DFT-r2SCAN predicts that Ca1 N2 Sc1 Sr1 [P3m1] (spin-orbit: if heavy) has a resistivity at 300 K of a square wire 8 nm wide in r2SCAN, with any correction for spin-orbit coupling of 24.1 μΩ cm.